PBEsol+DMFT at 600 K with a fixed double counting predicts that LuNi<sub>4</sub>Sn in F-43m, #216 (double counting: fixed, kelvin: 600) has a smaller of the magnetic-ion shares of the valence and conduction band edge states in DMFT, taken as 0 when no gap exists or a wide band sets it of 0.0 %.
PBEsol+DMFT at 600 K with no U on the anions gives Li2FeO3 in C2/m (double counting: following, kelvin: 600) a smaller of the magnetic-ion shares of the valence and conduction band edge states in DMFT, taken as 0 when no gap exists or a wide band sets it of 48 %.
PBEsol+DMFT at 600 K predicts that MnCl<sub>4</sub> in P2/c, #13 has a smaller of the magnetic-ion shares of the valence and conduction band edge states in DMFT, taken as 0 when no gap exists or a wide band sets it of 26 % and a mean persistent Mn moment (DMFT) of 3.1 μB.
PBEsol+DMFT at 600 K predicts that CrSeI in Pmmn (double counting: following, kelvin: 600) has a smaller of the magnetic-ion shares of the valence and conduction band edge states in DMFT, taken as 0 when no gap exists or a wide band sets it of 45 %.
PBEsol+DMFT at 600 K with a fixed double counting gives Fe<sub>2</sub>CoPdN in P4/mmm, #123 (double counting: fixed, kelvin: 600) a smaller of the magnetic-ion shares of the valence and conduction band edge states in DMFT, taken as 0 when no gap exists or a wide band sets it of 0.0 %.
PBEsol+DMFT at 600 K with a fixed double counting gives ScHfFe<sub>4</sub> in F-43m, #216 (double counting: fixed, kelvin: 600) a smaller of the magnetic-ion shares of the valence and conduction band edge states in DMFT, taken as 0 when no gap exists or a wide band sets it of 0.0 %.
PBEsol+DMFT at 600 K with a fixed double counting predicts that Co<sub>2</sub>ZrGa Heusler alloy (double counting: fixed, kelvin: 600) has a smaller of the magnetic-ion shares of the valence and conduction band edge states in DMFT, taken as 0 when no gap exists or a wide band sets it of 0.0 %.
PBEsol+DMFT at 600 K gives KNaCoN in Pmmm, #47 (double counting: following, kelvin: 600) a smaller of the magnetic-ion shares of the valence and conduction band edge states in DMFT, taken as 0 when no gap exists or a wide band sets it of 0.0 %.
PBEsol+DMFT at 600 K gives YCu<sub>5</sub>O<sub>8</sub>Cl in Immm, #71 (double counting: following, kelvin: 600) a smaller of the magnetic-ion shares of the valence and conduction band edge states in DMFT, taken as 0 when no gap exists or a wide band sets it of 0.0 %.
PBEsol+DMFT at 600 K with a fixed double counting predicts that VO in Pmmn, #59 (double counting: fixed, kelvin: 600) has a smaller of the magnetic-ion shares of the valence and conduction band edge states in DMFT, taken as 0 when no gap exists or a wide band sets it of 91 %.
PBEsol+DMFT at 600 K gives CoPtO3 in R-3 (double counting: following, kelvin: 600) a smaller of the magnetic-ion shares of the valence and conduction band edge states in DMFT, taken as 0 when no gap exists or a wide band sets it of 12 % and a mean persistent Co moment (DMFT) of 2.9 μB.
PBEsol+DMFT at 600 K with a fixed double counting gives D03 Fe<sub>3</sub>Ga in Fm-3m, #225 (double counting: fixed, kelvin: 600) a smaller of the magnetic-ion shares of the valence and conduction band edge states in DMFT, taken as 0 when no gap exists or a wide band sets it of 0.0 % and a mean persistent Fe moment (DMFT) of 1.6 μB.
PBEsol+DMFT at 600 K with no U on the anions predicts that LiMn<sub>2</sub>SbO<sub>6</sub> in R3, #146 (double counting: following, kelvin: 600) has a smaller of the magnetic-ion shares of the valence and conduction band edge states in DMFT, taken as 0 when no gap exists or a wide band sets it of 34 %.
PBEsol+DMFT at 600 K with U = 8 eV gives tetragonal spinel MnV<sub>2</sub>O<sub>4</sub> in I4<sub>1</sub>/a, #88 (u: 8.0, double counting: following, kelvin: 600) a smaller of the magnetic-ion shares of the valence and conduction band edge states in DMFT, taken as 0 when no gap exists or a wide band sets it of 85 %.
PBEsol+DMFT at 600 K with a fixed double counting gives Ni3GeH in Pm-3m a smaller of the magnetic-ion shares of the valence and conduction band edge states in DMFT, taken as 0 when no gap exists or a wide band sets it of 0.0 %.
PBEsol+DMFT at 600 K with a fixed double counting gives Co<sub>3</sub>B in Pnma, #62 a smaller of the magnetic-ion shares of the valence and conduction band edge states in DMFT, taken as 0 when no gap exists or a wide band sets it of 0.0 % and a mean persistent Co moment (DMFT) of 0.5 μB.